Computed values

Crystal  Space group  Theory  Lattice thermal conductivity at 300 K, averaged over x, y and z [W m-1 K-1]  Lattice thermal conductivity perpendicular to the c axis at 300 K [W m-1 K-1]  Lattice thermal conductivity in the c direction at 300 K [W m-1 K-1]  Directionally averaged lattice thermal conductivity at 300 K without isotope scattering [W m-1 K-1]
InGa2AlP4  I-42m  PET-OMat-S (machine-learned potential)  30.47  31.16  29.09  30.92